Sr2AuAs (space group Fm-3m)
functional: MACE-MPA-0 (machine-learned potential)
cell volume: 452.9 Å³
number of atoms in the cell: 16

Ti4AlN3 (space group P6_3/mmc)
functional: MACE-MPA-0 (machine-learned potential)
cell volume: 181.1 Å³
number of formula units Z: 2

Ti4GaGeN2 (space group P-6m2)
functional: DFT (PBEsol)
cell volume: 100.5 Å³
number of formula units Z: 1

CoAuAg6In4 (space group Cm)
functional: PET-OMat-S (machine-learned potential)
cell volume (24 atoms): 451.7 Å³

Zr3Al3C (space group Fd-3m)
functional: DFT (r2SCAN)
cell volume: 1903 Å³
number of atoms in the cell: 112

V5Co6Si (space group Cmmm)
functional: DFT (PBEsol)
cell volume: 276.9 Å³
number of formula units Z: 2
volume per atom: 11.54 Å³

RbAsI4O12 (space group C2)
functional: DFT (PBEsol)
cell volume (36 atoms): 596.0 Å³
volume per atom: 16.56 Å³

CuSi2P3 (space group Imm2)
functional: DFT (PBEsol)
cell volume: 212.4 Å³
number of formula units Z: 2

cotunnite-type barium hydride
functional: vdW-DF-cx
cell volume (Z = 4): 213.6 Å³

KTlS (space group P63/mmc)
functional: DFT (r2SCAN)
cell volume: 170.6 Å³
number of formula units Z: 2
volume per atom: 28.44 Å³

RbMn4AsSe3 (space group I4mm)
functional: r²SCAN+rVV10
cell volume (18 atoms): 427.5 Å³

Pt2CuAl (space group P4/mmm)
functional: EAM (force field)
remark: doubtful: it relaxed to a cell whose proportions differ from the given one's by over 8%
cell volume: 55.98 Å³
number of atoms in the cell: 4